Compound, Space group, Case, Method, Remark, Result
HgP2, Pna2_1, "As incorporated on the P sublattice (As(P)), Wyckoff position 4a at (0.01, 0.73, 0.15), chemical potentials most favourable to the defect", r2SCAN with HSE06 band edges, further charges may be stable, formation energy with the Fermi level at midgap 0.18 eV
C7H8N2S, P2_1/c, -, r2SCAN+rVV10, -, m_h* (6° from a*) 9.4 m0; hole effective mass along b 20 m0; m* of holes at 6° from the c-axis 31 m0